Simulation summary

Task: estimate the r2SCAN+U result for PbMn$_{2}$OF$_{4}$ [Imm2, no. 44].
Answer: cell volume 231.0 Å³, number of formula units Z 2 and volume per atom 14.44 Å³

Task: estimate the MACE-MPA-0 (machine-learned potential) result for intermetallic Au$_{5}$Cu$_{4}$ [I4/mmm, no. 139].
Answer: cell volume (Z = 2) 280.1 Å³

Task: estimate the r2SCAN+rVV10 result for Co4PtNi [P6/mmm].
Answer: cell volume 69.91 Å³ and number of formula units Z 1

Task: estimate the rMS-RPBEl result for RbAg$_{3}$Te$_{2}$ (rubidium silver telluride) [P$\bar{3}$m1, no. 164].
Answer: cell volume 245.8 Å³ and number of atoms in the cell 6

Task: estimate the PET-OMat-S (machine-learned potential) result for intermetallic TiPt$_{7}$ [Fm$\bar{3}$m, no. 225].
Answer: cell volume 496.8 Å³, number of atoms in the cell 32 and volume per atom 15.53 Å³

Task: estimate the r²SCAN result for Eu$_{2}$Si (europium silicide) [Pnma, no. 62].
Answer: cell volume 347.3 Å³ and number of atoms in the cell 12

Q: What does r²SCAN give for Na2TiO3 [I4122]?
A: The cell volume is 676.3 Å³ and the number of formula units Z is 8.

Task: estimate the SevenNet-l3i5 (machine-learned potential) result for CuAgBiF$_{8}$ (copper silver bismuth fluoride) [Cm, no. 8].
Answer: cell volume 339.8 Å³ and number of formula units Z 2

Task: estimate the Vashishta (force field) result for orthorhombic tridymite (SiO$_{2}$) [C222$_{1}$, no. 20].
Answer: cell volume 344.8 Å³ and number of atoms in the cell 24

Task: estimate the r²SCAN result for intermetallic AgIn$_{5}$ [I4/mcm, no. 140].
Answer: cell volume (Z = 4) 597.4 Å³

Task: estimate the HSE06+D3 result for rutile CrO$_{2}$ [P4$_{2}$/mnm, no. 136].
Answer: cell volume 55.02 Å³ and number of formula units Z 2

Q: What does mBEEF give for intermetallic Ni$_{2}$CuIn$_{3}$ [P$\bar{3}$m1, no. 164]?
A: The cell volume (6 atoms) is 92.81 Å³ and the volume per atom is 15.47 Å³.

Q: What does r2SCAN+D3(BJ)-ATM give for AlBNSb [P$\bar{6}$m2, no. 187] (remark: doubtful: it relaxed to a cell whose proportions differ from the given one's by over 8%)?
A: The cell volume is 69.04 Å³ and the number of atoms in the cell is 4.

Q: What does GGA-PBEsol give for Ga$_{8}$Sb$_{7}$P [P3m1, no. 156]?
A: The cell volume (16 atoms) is 437.2 Å³.

Task: estimate the optB88-vdW result for In$_{4}$As$_{3}$Sb [P3m1, no. 156].
Answer: cell volume 253.5 Å³ and number of formula units Z 1

Task: estimate the r²SCAN result for CsCl-type PdCa.
Answer: cell volume 43.03 Å³, number of atoms in the cell 2 and volume per atom 21.51 Å³